First-principles data

L12 NbRu3 [Pm-3m], +2% uniaxial strain along [001] by DFT-PBEsol → lowest zone-centre optic mode frequency (negative when imaginary) 138.5 1/cm
AlBGa2P4 [Amm2, No. 38] by DFT-r2SCAN → lowest zone-centre optic mode frequency (negative when imaginary) 90.36 1/cm
CdF6SrZn [P312, No. 149] by DFT-r2SCAN → lowest zone-centre optic mode frequency (negative when imaginary) 55.28 1/cm, ⟨ε∞⟩ 2.204, static refractive index n(0) averaged over directions 1.485
Mg4S3Te3Zn2 [P1, No. 1] by DFT-PBEsol → lowest zone-centre optic mode frequency (negative when imaginary) 46.92 1/cm, ⟨ε∞⟩ 5.895, static refractive index n(0) averaged over directions 2.428